Simulation summary

compound  symmetry  theory  volume [A^3/atom]
monoclinic NdCuTe₂  P2₁/c, no. 14  r2SCAN+rVV10  27
hexagonal Mo₃Rh₂Co  P6̄m2, no. 187  DFT (r2SCAN)  14